Simulation summary

AlCu$_2$Au (Pmmm); vdW-DF2 (remark: doubtful: it relaxed to a cell whose proportions differ from the given one's by over 8%); volume of the conventional unit cell 62.28 Å³; number of atoms in the cell 4
cubic titanium monoxide; MACE-MPA-0 (machine-learned potential); volume of the conventional unit cell (Z = 4) 77.29 Å³
Pt$_3$MgSr$_2$Ge$_4$ (P$\bar{4}$m2); r²SCAN; cell volume (10 atoms) 202.3 Å³
NbSi (Cmcm); r²SCAN; conventional cell volume (8 atoms) 122.7 Å³
Na$_3$ScY$_2$O$_6$ (C2/m); r²SCAN; volume of the unit cell 313.7 Å³; number of atoms in the cell 24; volume per atom 13.07 Å³
PdRu$_2$Si$_2$ (P4/mbm); PET-OMat-S (machine-learned potential); unit-cell volume (Z = 2) 136.0 Å³
In$_4$Cu$_4$Pd$_4$Zr$_3$Hf (P$\bar{4}$3m); PET-MAD-S 1.6 (machine-learned potential); volume of the unit cell 272.6 Å³; number of formula units Z 1
HgTl$_3$Rb$_3$Cl$_8$ (R$\bar{3}$m); r2SCAN+rVV10; cell volume V (hexagonal axes, 45 atoms) 1564 Å³; volume per atom 34.76 Å³
AgRu$_3$Ti$_8$ (P4/mmm); GGA-PBEsol; unit-cell volume 183.4 Å³; number of atoms in the cell 12
IrInO (P$\bar{1}$); r²SCAN; cell volume 1050 Å³; number of formula units Z 24
ZnCd$_2$MgO$_4$ (R3m); r²SCAN; unit cell volume (hexagonal axes) 336.5 Å³; number of atoms in the cell 24
LaPdAs (I41md); r2SCAN+rVV10; unit cell volume 269.7 Å³; number of formula units Z 4